First-principles data

We ran DFT-r2SCAN on CaMg<sub>2</sub>Ga<sub>4</sub> (space group C2/c) and found that its interband imaginary permittivity ε″ at 0.5 eV is 61, its interband imaginary permittivity ε″ at 0.75 eV is 48, its interband imaginary permittivity ε″ at 1 eV is 39, its interband imaginary permittivity ε″ at 1.25 eV is 30, its interband imaginary permittivity ε″ at 1.5 eV is 28 and its interband imaginary permittivity ε″ at 2 eV is 23.